We ran DFT-r2SCAN on Ir (R-3m) and found that its frequency of the lowest Γ-point optical mode (negative values denote imaginary frequencies) is 100.7 1/cm.

When Ga5PAsSb3 (R3m, No. 160) ((10-10) biaxial strain, ε_∥ = +1.6%, ε_⊥ = 0) is calculated with DFT-r2SCAN, the frequency of the lowest Γ-point optical mode (negative values denote imaginary frequencies) is 37.62 1/cm.

When CuAg2Pt3 (P-3m1, No. 164) (+2% [11-20] uniaxial strain) is calculated with EAM (force field), the frequency of the lowest Γ-point optical mode (negative values denote imaginary frequencies) is 33.86 1/cm.

When NiPdSi (P4/nmm, No. 129) is calculated with PET-OMat-S (machine-learned potential), the frequency of the lowest Γ-point optical mode (negative values denote imaginary frequencies) is 118.5 1/cm.

We ran PET-OMat-S (machine-learned potential) on AuTa (Cmcm, No. 63) (in the TaPt lattice) and found that its frequency of the lowest Γ-point optical mode (negative values denote imaginary frequencies) is 64.97 1/cm.

We ran SG4 on K3H2F (Immm, No. 71) (at p = 3 GPa) and found that its frequency of the lowest Γ-point optical mode (negative values denote imaginary frequencies) is 106.6 1/cm, its average electronic part of the relative permittivity is 2.587 and its mean long-wavelength refractive index is 1.608.

When SnGe2Si5 (Pmm2, No. 25) is calculated with DFT-PBEsol, the frequency of the lowest Γ-point optical mode (negative values denote imaginary frequencies) is 66.82 1/cm.

When Sn2Pt3Sr (P6/mmm, No. 191) is calculated with DFT-HSE06, the frequency of the lowest Γ-point optical mode (negative values denote imaginary frequencies) is -43.58 1/cm.

When Ba3AsCl3 (Pm-3m, No. 221) is calculated with PET-OMAD-S (machine-learned potential), the frequency of the lowest Γ-point optical mode (negative values denote imaginary frequencies) is 33.98 1/cm.

When Cd5S4Se (Imm2, No. 44) is calculated with DFT-r2SCAN, the frequency of the lowest Γ-point optical mode (negative values denote imaginary frequencies) is 36.46 1/cm, the Tr(κ_L)/3 at 300 K is 8.622 W/m·K and the orientation-averaged phonon thermal conductivity at 300 K for isotopically pure material is 8.853 W/m·K.

We ran DFT-HSE06 on Pt2Ta (Immm, No. 71) (at p = 3 GPa) and found that its frequency of the lowest Γ-point optical mode (negative values denote imaginary frequencies) is 113.1 1/cm.

When CoMgB (P4/nmm, No. 129) is calculated with DFT-PBEsol, the frequency of the lowest Γ-point optical mode (negative values denote imaginary frequencies) is 203.8 1/cm, the phonon resistivity ρ_ph perpendicular to c at T = 300 K is 10.31 μΩ-cm, the e-ph resistivity at 300 K (I ∥ c) is 26.58 μΩ-cm, the λ_ep is 0.198 and the electronic mean free path at T = 300 K is 15.56 nm.

We ran HSE06+D3(BJ) on Sn3S2Se4 (P3m1, No. 156) (+1% [0001] uniaxial strain, lateral dimensions fixed) and found that its frequency of the lowest Γ-point optical mode (negative values denote imaginary frequencies) is 23.36 1/cm.

When AgGaTe2 (I-42d) is calculated with DFT-r2SCAN, the frequency of the lowest Γ-point optical mode (negative values denote imaginary frequencies) is 30.34 1/cm.

We ran DFT-r2SCAN on ZrMgN2 (R-3m, No. 166) and found that its frequency of the lowest Γ-point optical mode (negative values denote imaginary frequencies) is 164.7 1/cm, its Tr(κ_L)/3 at 300 K is 16.83 W/m·K, its lattice thermal conductivity perpendicular to the c axis at 300 K is 19.36 W/m·K, its lattice thermal conductivity parallel to c (300 K) is 11.77 W/m·K and its orientation-averaged phonon thermal conductivity at 300 K for isotopically pure material is 17.42 W/m·K.

When Al2In3P3As2 (R3m, No. 160) is calculated with DFT-PBEsol, the frequency of the lowest Γ-point optical mode (negative values denote imaginary frequencies) is 36.72 1/cm.

When Hg4SSe2Te (C2/m, No. 12) is calculated with DFT-PBEsol, the frequency of the lowest Γ-point optical mode (negative values denote imaginary frequencies) is -45.38 1/cm.

We ran DFT-r2SCAN on SrNiTeO6 (P312) and found that its frequency of the lowest Γ-point optical mode (negative values denote imaginary frequencies) is 125.3 1/cm, its average electronic part of the relative permittivity is 4.741 and its mean long-wavelength refractive index is 2.177.

We ran DFT-r2SCAN on Sn2YIn (P4/mmm, No. 123) and found that its frequency of the lowest Γ-point optical mode (negative values denote imaginary frequencies) is 61.62 1/cm.

We ran DFT-HSE06 on B2PN (P-4m2, No. 115) and found that its frequency of the lowest Γ-point optical mode (negative values denote imaginary frequencies) is 433.3 1/cm.

We ran DFT-r2SCAN on Na3TaS2Se2 (Fmm2) and found that its frequency of the lowest Γ-point optical mode (negative values denote imaginary frequencies) is 44.23 1/cm, its average electronic part of the relative permittivity is 4.657 and its mean long-wavelength refractive index is 2.158.

When SnCdCu2SSe3 (Cm, No. 8) (+2% [010] uniaxial strain) is calculated with DFT-r2SCAN, the frequency of the lowest Γ-point optical mode (negative values denote imaginary frequencies) is 50.82 1/cm.

We ran DFT-r2SCAN on Al2In4PSb5 (P3m1, No. 156) and found that its frequency of the lowest Γ-point optical mode (negative values denote imaginary frequencies) is 25.41 1/cm.

We ran SevenNet-0 (machine-learned potential) on ZnMg3Ca (I4mm, No. 107) and found that its frequency of the lowest Γ-point optical mode (negative values denote imaginary frequencies) is 107.6 1/cm.

We ran DFT-r2SCAN on BeRb2Cs2AsP (R3m, No. 160) ((0001) biaxial strain, ε_∥ = +2.25%, ε_⊥ = 0) and found that its frequency of the lowest Γ-point optical mode (negative values denote imaginary frequencies) is 29.85 1/cm.

When AgTaCl6 (R-3) is calculated with DFT-PBEsol, the frequency of the lowest Γ-point optical mode (negative values denote imaginary frequencies) is 46.92 1/cm.

We ran DFT-r2SCAN on ZnSrOTe (P63mc, No. 186) (biaxial ε_∥ = +0.75%, (10-10) plane) and found that its frequency of the lowest Γ-point optical mode (negative values denote imaginary frequencies) is 40.00 1/cm, its average electronic part of the relative permittivity is 5.436 and its mean long-wavelength refractive index is 2.331.

When Al3BN2P2 (P-4m2, No. 115) is calculated with DFT-HSE06, the frequency of the lowest Γ-point optical mode (negative values denote imaginary frequencies) is 183.4 1/cm.

We ran MACE-MPA-0 (machine-learned potential) on In3B2NAs4 (R3m, No. 160) and found that its frequency of the lowest Γ-point optical mode (negative values denote imaginary frequencies) is 30.35 1/cm.

We ran vdW-DF2 on Sr3GeO4 (Amm2, No. 38) and found that its frequency of the lowest Γ-point optical mode (negative values denote imaginary frequencies) is -236.0 1/cm.

When AlTl3Ca2 (Cm, No. 8) is calculated with MACE-MPA-0 (machine-learned potential), the frequency of the lowest Γ-point optical mode (negative values denote imaginary frequencies) is 28.95 1/cm.

When MgZnO2 (R3m) (-2% biaxial strain in the (0001) plane) is calculated with DFT-PBEsol, the frequency of the lowest Γ-point optical mode (negative values denote imaginary frequencies) is 107.9 1/cm, the Tr(κ_L)/3 at 300 K is 42.76 W/m·K, the lattice thermal conductivity perpendicular to the c axis at 300 K is 48.15 W/m·K, the lattice thermal conductivity parallel to c (300 K) is 31.99 W/m·K and the orientation-averaged phonon thermal conductivity at 300 K for isotopically pure material is 46.77 W/m·K.